Computed values

A15 Mo3Ge [Pm-3n] | PET-OMAD-S (machine-learned potential) | lowest optical phonon at the zone centre (negative if imaginary) 135.6 cm⁻¹ | mean linear thermal expansion coefficient at 300 K 6.378 10⁻⁶/K | mean Grüneisen parameter at 300 K 1.721 | heat capacity at constant pressure at 300 K 93.20 J/(mol K) | entropy at 298.15 K 112.92 J/(mol K)
ScMgB4 [Pmmm] | PET-OMAD-S (machine-learned potential) | mean linear thermal expansion coefficient at 300 K 7.838 10⁻⁶/K | mean Grüneisen parameter at 300 K 1.365 | heat capacity at constant pressure at 300 K 98.16 J/(mol K) | entropy at 298.15 K 68.70 J/(mol K)
ordered GaAs0.75P0.25 [P-43m] | GGA-PBEsol | mean linear thermal expansion coefficient at 300 K 5.901 10⁻⁶/K | mean Grüneisen parameter at 300 K 0.749 | heat capacity at constant pressure at 300 K 46.02 J/(mol K) | entropy at 298.15 K 62.58 J/(mol K)
BaBe2P2O8 [P21/c], element: Ba | a learned potential, harmonic, on a structure that the potential relaxed and DFT didn't | ratio of the lowest phonon gap's upper edge to its lower (1 if there is no gap) by a learned potential 1.02 | zero-point energy by a learned potential 102.7 meV per atom | vibrational entropy at 298 K by a learned potential 187 J/(mol K) | mean frequency of Ba's vibrations by a learned potential 103 cm⁻¹ | root-mean-square displacement of Ba along one axis at 298 K by a learned potential 0.085 Å
PtBaSb [P-6m2], element: Sb | r2SCAN+rVV10, harmonic | ratio of the lowest phonon gap's upper edge to its lower (1 if there is no gap) by r2SCAN 1.36 | zero-point energy by r2SCAN 17.4 meV per atom | vibrational entropy at 298 K by r2SCAN 144.3 J/(mol K) | mean frequency of Sb's vibrations by r2SCAN 121 cm⁻¹ | mean force constant of Sb by r2SCAN 128 N/m | root-mean-square displacement of Sb along one axis at 0 K by r2SCAN 0.0399 Å
ordered Rb2Ba0.5Sr0.5Ag [P3m1] | a learned potential, harmonic, at constant volume, on a structure that the potential relaxed and DFT didn't | harmonic heat capacity at 298 K by a learned potential 98.8 J/(mol K)
FeNi5Li3O9 [Imm2] | r2SCAN+U, harmonic | ratio of the lowest phonon gap's upper edge to its lower (1 if there is no gap) by r2SCAN+U 1.09 | zero-point energy by r2SCAN+U 61.9 meV per atom | vibrational entropy at 298 K by r2SCAN+U 317 J/(mol K)
beta-cristobalite-like carbon dioxide (CO2) | GGA-PBEsol | lowest optical phonon at the zone centre (negative if imaginary) 341.8 cm⁻¹ | mean linear thermal expansion coefficient at 300 K 4.052 10⁻⁶/K | thermal expansion coefficient across the c axis at 300 K 5.345 10⁻⁶/K | thermal expansion coefficient along the c axis at 300 K 1.466 10⁻⁶/K | mean Grüneisen parameter at 300 K 0.708 | heat capacity at constant pressure at 300 K 33.66 J/(mol K)
CaAgBr3 [P-6c2], temperature: 300 | PET-OMAD, anharmonic (SCPH), at 300 K (on a structure that the potential relaxed and DFT didn't) | volume at 300 K by SCPH in a learned potential 29.37 Å³ per atom | vibrational entropy at 300 K by SCPH in a learned potential 238.0 J/(mol K)
NiRuTiSi2 [I-4m2] | GGA-PBEsol | lowest optical phonon at the zone centre (negative if imaginary) 137.6 cm⁻¹ | mean linear thermal expansion coefficient at 300 K 8.390 10⁻⁶/K | mean Grüneisen parameter at 300 K 1.799 | heat capacity at constant pressure at 300 K 111.35 J/(mol K) | entropy at 298.15 K 130.60 J/(mol K)
MoFeLi3O5 [P-1] | r2SCAN, harmonic, at constant volume | harmonic heat capacity at 298 K by r2SCAN 193 J/(mol K)
Ti6YCl16 [P-3m1], double counting: following, kelvin: 600 | PBEsol+DMFT at 600 K | magnetic ions' share of the states at the poorer edge of the gap by DMFT, taken as 0 if there is no gap or a wide band sets it 0.0 % | electronic heat capacity coefficient by DMFT 108 mJ/(mol K²)
Co2BeO4 [Fd-3m] | PBEsol, harmonic | ratio of the lowest phonon gap's upper edge to its lower (1 if there is no gap) by PBEsol 1 | zero-point energy by PBEsol 89.8 meV per atom | vibrational entropy at 298 K by PBEsol 75.6 J/(mol K)
Ru3LiSi2 [I4/mmm] | PBEsol, harmonic | ratio of the lowest phonon gap's upper edge to its lower (1 if there is no gap) by PBEsol 1.19 | zero-point energy by PBEsol 50.4 meV per atom | vibrational entropy at 298 K by PBEsol 141.0 J/(mol K) | harmonic heat capacity at 298 K by PBEsol 127.2 J/(mol K)
Ir3Hf3Ge2Si [P-62m] | a learned potential, harmonic, on a structure that the potential relaxed and DFT didn't | ratio of the lowest phonon gap's upper edge to its lower (1 if there is no gap) by a learned potential 1.04 | zero-point energy by a learned potential 31.4 meV per atom | vibrational entropy at 298 K by a learned potential 313.2 J/(mol K)
ordered Mg0.5Cd0.5Ag [Fm-3m] | GGA-PBEsol | lowest optical phonon at the zone centre (negative if imaginary) 94.77 cm⁻¹ | mean linear thermal expansion coefficient at 300 K 20.82 10⁻⁶/K | mean Grüneisen parameter at 300 K 2.402 | heat capacity at constant pressure at 300 K 50.66 J/(mol K) | entropy at 298.15 K 84.84 J/(mol K)
GaPd2LiO6 [C2/m] | PET-MAD, harmonic (on a structure that the potential relaxed and DFT didn't) | ratio of the lowest phonon gap's upper edge to its lower (1 if there is no gap) by a learned potential 1.11 | zero-point energy by a learned potential 70.1 meV per atom | vibrational entropy at 298 K by a learned potential 173 J/(mol K) | harmonic heat capacity at 298 K by a learned potential 186 J/(mol K)
Ga4PN3 [P-43m] | GGA-PBEsol | mean linear thermal expansion coefficient at 300 K 5.107 10⁻⁶/K | mean Grüneisen parameter at 300 K 0.927 | heat capacity at constant pressure at 300 K 156.08 J/(mol K) | entropy at 298.15 K 157.92 J/(mol K)
γ-copper monoiodide (CuI) | PET-OMAD-S (machine-learned potential) | mean linear thermal expansion coefficient at 300 K 13.03 10⁻⁶/K | mean Grüneisen parameter at 300 K 1.244 | heat capacity at constant pressure at 300 K 49.28 J/(mol K) | entropy at 298.15 K 89.78 J/(mol K); vs experimental value: linear thermal expansion coefficient = 19.2 10⁻⁶/K, heat capacity = 53.4 J/(mol K) (298 K), standard entropy = 96.7 J/(mol K) (298 K)
Sn2CuIrTi2 [I-42d], element: Sn | r2SCAN, harmonic | ratio of the lowest phonon gap's upper edge to its lower (1 if there is no gap) by r2SCAN 1.04 | zero-point energy by r2SCAN 32.9 meV per atom | vibrational entropy at 298 K by r2SCAN 189.6 J/(mol K) | mean frequency of Sn's vibrations by r2SCAN 148 cm⁻¹ | mean force constant of Sn by r2SCAN 171 N/m | root-mean-square displacement of Sn along one axis at 0 K by r2SCAN 0.0334 Å
Li2NaCl3 [Cmc21] | r2SCAN, harmonic | ratio of the lowest phonon gap's upper edge to its lower (1 if there is no gap) by r2SCAN 1.07 | zero-point energy by r2SCAN 37.5 meV per atom | vibrational entropy at 298 K by r2SCAN 193.8 J/(mol K) | harmonic heat capacity at 298 K by r2SCAN 135.6 J/(mol K)
NiZr5Sb3 [P63/mcm] | PET-OMat corrected by r2SCAN, by thermodynamic integration | melting point 2041 K | heat of fusion by a potential corrected by DFT 305.1 kJ/mol | change of volume on melting by a potential corrected by DFT 9.2 %
LaBC5 [Amm2] | PBEsol, quasi-harmonic to first order, at constant pressure | heat capacity at constant pressure at 300 K by PBEsol 88.2 J/(mol K)
Al2InN3 [I-4m2] | PET-OMAD-S (machine-learned potential) | lowest optical phonon at the zone centre (negative if imaginary) 153.6 cm⁻¹ | mean linear thermal expansion coefficient at 300 K 3.627 10⁻⁶/K | mean Grüneisen parameter at 300 K 0.798 | heat capacity at constant pressure at 300 K 102.00 J/(mol K) | entropy at 298.15 K 87.66 J/(mol K)
strontiofluorite (strontium difluoride) (SrF2) | GGA-PBEsol | mean linear thermal expansion coefficient at 300 K 17.67 10⁻⁶/K | mean Grüneisen parameter at 300 K 1.664 | heat capacity at constant pressure at 300 K 69.75 J/(mol K) | entropy at 298.15 K 81.90 J/(mol K); vs experimental value: linear thermal expansion coefficient = 18 10⁻⁶/K (fluorite, 300 K), Grüneisen parameter = 1.62 (CaF2 structure, thermodynamic), heat capacity = 70 J/(mol K) (298 K), standard entropy = 82.13 J/(mol K) (298 K)
ordered CsSn0.5Ge0.5Br3 [P21/m] | a learned potential, harmonic, on a structure that the potential relaxed and DFT didn't | ratio of the lowest phonon gap's upper edge to its lower (1 if there is no gap) by a learned potential 1.07 | zero-point energy by a learned potential 15.7 meV per atom | vibrational entropy at 298 K by a learned potential 265.0 J/(mol K)
L21 GaNi2Ta | GGA-PBEsol | lowest optical phonon at the zone centre (negative if imaginary) 139.6 cm⁻¹ | mean linear thermal expansion coefficient at 300 K 11.20 10⁻⁶/K | mean Grüneisen parameter at 300 K 2.309 | heat capacity at constant pressure at 300 K 99.00 J/(mol K) | entropy at 298.15 K 147.96 J/(mol K)
ordered SrTe0.25Se0.75 [Pm-3m] | PET-OMAD-S (machine-learned potential) | mean linear thermal expansion coefficient at 300 K 14.89 10⁻⁶/K | mean Grüneisen parameter at 300 K 1.524 | heat capacity at constant pressure at 300 K 49.68 J/(mol K) | entropy at 298.15 K 85.76 J/(mol K)
Na2Ag2Br3Cl [P4/mmm] | r2SCAN, harmonic | ratio of the lowest phonon gap's upper edge to its lower (1 if there is no gap) by r2SCAN 1 | zero-point energy by r2SCAN 18.7 meV per atom | vibrational entropy at 298 K by r2SCAN 376.8 J/(mol K)
Ta2NiH2 [I4cm], element: H | a learned potential, harmonic, at constant volume, on a structure that the potential relaxed and DFT didn't | harmonic heat capacity at 298 K by a learned potential 76.5 J/(mol K)
ordered Sr0.5Ca2.5P2 [P-3m1], element: Sr | PBEsol, harmonic, at constant volume | harmonic heat capacity at 298 K by PBEsol 116.0 J/(mol K)
rock-salt indium mononitride (InN) [Fm-3m] | PET-OMAD-S (machine-learned potential) | mean linear thermal expansion coefficient at 300 K 12.84 10⁻⁶/K | mean Grüneisen parameter at 300 K 2.358 | heat capacity at constant pressure at 300 K 43.72 J/(mol K) | entropy at 298.15 K 48.36 J/(mol K); vs experimental value: InN (hexagonal, P63mc): standard entropy = 43.5 J/(mol K) (298 K); InN (wurtzite, P63mc): linear thermal expansion coefficient = 3.8 10⁻⁶/K (298 K), heat capacity = 41.2 J/(mol K) (300 K)